Task: estimate the DFT-r2SCAN result for NaLiS in P4/nmm.
Answer: B0 38 GPa

Q: What does DFT-r2SCAN give for Mn₂Fe₅AlB₂ in P4/mbm, tetragonal?
A: The Al NQCC (absolute value) is 0.875 MHz, the position of the highest-frequency peak in the aluminum NQR spectrum is 0.262 MHz, the principal EFG component Vzz at the B site is -0.38 ×10²¹ V/m², the ηQ(B) is 0.47, the B NQCC (absolute value) is 0.373 MHz and the position of the highest-frequency peak in the boron NQR spectrum is 0.193 MHz.